Simulation summary

GGA-PBEsol run on orthorhombic Al2As2N3P [Pmm2] finished: conventional cell volume (8 atoms) = 112.7 Å³
r2SCAN+rVV10 run on C11H7ClFN3O [P-1] finished: unit cell volume = 493.0 Å³, number of atoms in the cell = 48
r²SCAN run on tetragonal indium gallium aluminum antimonide InGa2AlSb4 [P-42m] finished: volume of the conventional unit cell = 244.1 Å³, number of formula units Z = 1
r²SCAN run on cubic scandium titanium iridium nitride Sc6Ti20IrN27 [Fm-3m] finished: cell volume V (216 atoms) = 2132 Å³
r²SCAN run on hexagonal gallium arsenide GaAs [P6_3/mmc] finished: volume of the unit cell (Z = 2) = 76.43 Å³
OFR2 run on ZrAuGa2 [P4/mmm] finished: conventional cell volume = 68.42 Å³, number of atoms in the cell = 4
r²SCAN run on La5Al12 [Pmmm] finished: cell volume (Z = 2) = 823.8 Å³, volume per atom = 24.23 Å³
MACE-MPA-0+D3(BJ) (machine-learned potential) run on monoclinic ordered HgSe0.4Te0.6 [Cm] finished: cell volume V (20 atoms) = 661.2 Å³
GGA-PBEsol run on trigonal hafnium zirconium carbide Hf2ZrC3 [P-3m1] finished: unit cell volume = 74.32 Å³, number of formula units Z = 1
revPBE run on hexagonal CuGeLa3Se7 [P6_3] finished: unit-cell volume = 644.9 Å³, number of formula units Z = 2
HSE06 run on trigonal AlGa2PSb2 [P3m1] finished: volume of the conventional unit cell = 156.9 Å³, number of formula units Z = 1, volume per atom = 26.15 Å³
r²SCAN run on rhombohedral calcium gold antimonide CaAu4Sb2 [R-3m] finished: unit cell volume (hexagonal axes, 21 atoms) = 477.4 Å³
GGA-PBEsol run on L21 Co2GaMn finished: unit cell volume (16 atoms) = 178.8 Å³
PET-OMat-S (machine-learned potential) run on MnPtAs [F-43m] finished: unit cell volume = 217.0 Å³, number of formula units Z = 4
GGA-PBEsol run on trigonal magnesium cadmium mercury selenide Mg3Cd2HgSe6 [P3m1] finished: unit-cell volume = 327.1 Å³, number of atoms in the cell = 12
r²SCAN run on Sc2Al4O9 [P-3c1] finished: unit cell volume = 287.1 Å³, number of formula units Z = 2
GGA-PBEsol run on Cd2HgZn2S5 [Cm] finished: conventional cell volume (20 atoms) = 458.2 Å³, volume per atom = 22.91 Å³
PET-OMat-S (machine-learned potential) run on tetragonal Ti-Cr compound Ti8Cr [I4/mmm] finished: unit cell volume = 299.0 Å³, number of atoms in the cell = 18, volume per atom = 16.61 Å³
GGA-PBEsol run on triclinic Co-Ni-Ir-Al compound Co2NiIr2Al5 [P-1] finished: conventional cell volume (Z = 2) = 246.1 Å³
TM run on rock-salt SZn [Fm-3m] finished: unit cell volume = 128.0 Å³, number of atoms in the cell = 8
r²SCAN run on tetragonal Cl5Hf2O [I4/mmm] finished: volume of the unit cell = 437.1 Å³, number of atoms in the cell = 16
r²SCAN run on cubic erbium osmium germanide Er4Os7Ge6 [Im-3m] finished: unit-cell volume (Z = 2) = 568.8 Å³
r2SCAN+U run on triclinic thallium manganese tin oxide TlMn2SnO6 [P1] finished: cell volume V (10 atoms) = 121.1 Å³
PBE+U run on Co2Te3O9 [P63/m] finished: cell volume = 439.0 Å³, number of atoms in the cell = 28, volume per atom = 15.68 Å³